First-principles data

## K2Pb2Cr2O7 in P-3
PBE+U results
volume of the unit cell: 245.4 Å³
number of formula units Z: 1

## VCr₂O₆ in Cmmm
GGA-PBEsol results
unit-cell volume (36 atoms): 340.0 Å³

## V₅Mo in C2/m
GGA-PBEsol results
conventional cell volume (Z = 2): 159.8 Å³
volume per atom: 13.32 Å³

## SrY3Au4Al4 in Pm
r²SCAN results
unit cell volume: 257.4 Å³
number of formula units Z: 1

## Mn₂Pt₃Au₃ in Pmmm
r²SCAN results
cell volume (Z = 1): 127.1 Å³
volume per atom: 15.88 Å³

## CrMo₅Si₂ in P4̄m2
MACE-MPA-0 (machine-learned potential) results
cell volume V (8 atoms): 116.3 Å³

## Cs2AuMnCl6 in P-3m1
MACE-MPA-0 (machine-learned potential) results
volume of the conventional unit cell (10 atoms): 306.4 Å³

## Mg₂Si in Fm3̄m
N12 results
cell volume (12 atoms): 238.4 Å³

## C₅H₉N₃S in P1̄
r2SCAN+rVV10 results
unit cell volume: 351.4 Å³
number of atoms in the cell: 36

## AgCN in R3m
PET-OMAD-S+D3(BJ) (machine-learned potential) results
remark: doubtful: it relaxed to a cell whose proportions differ from the given one's by over 8%
unit cell volume (hexagonal axes): 143.9 Å³
number of formula units Z: 3

## RbKMgSnTe₄ in I222
HSE results
cell volume: 579.4 Å³
number of atoms in the cell: 16

## Si₂GeSn in Cm
PET-OMat-S (machine-learned potential) results
cell volume V: 412.8 Å³
number of atoms in the cell: 16